Calculations on ScZnIn (space group No. 194) with DFT-r2SCAN yield an energy above hull (E_hull) of 43 meV/atom, a cohesive energy (E_coh) of 3.07 eV atom⁻¹, a Fermi-level density of states of 0.55 per eV per atom, a band-structure Sommerfeld coefficient γ_band of 3.90 mJ/(mol K²) and a calculated density of 6.30 g/cc. Calculations on Ni5GeSb (space group P4/mmm) with DFT-r2SCAN yield an energy above hull (E_hull) of 59 meV/atom, a cohesive energy (E_coh) of 4.39 eV atom⁻¹, a Fermi-level density of states of 0.55 per eV per atom, a band-structure Sommerfeld coefficient γ_band of 9.03 mJ/(mol K²), a calculated density of 8.95 g/cc and an E_form (SOC) of -0.152 eV atom⁻¹. With DFT-r2SCAN, we obtain for MnNiPdAu (space group I-4m2) an energy above hull (E_hull) of 97 meV/atom, a cohesive energy (E_coh) of 4.09 eV atom⁻¹, a Fermi-level density of states of 0.95 per eV per atom, a band-structure Sommerfeld coefficient γ_band of 8.96 mJ/(mol K²), a calculated density of 12.04 g/cc and an E_form (SOC) of -0.248 eV atom⁻¹. With r2SCAN+rVV10, we obtain for SrY4Se6 (space group Cmcm) an energy above hull (E_hull) of 25 meV/atom, a cohesive energy (E_coh) of 5.42 eV atom⁻¹, a Fermi-level density of states of 0.30 per eV per atom, a band-structure Sommerfeld coefficient γ_band of 7.7 mJ/(mol K²) and a calculated density of 5.32 g/cc.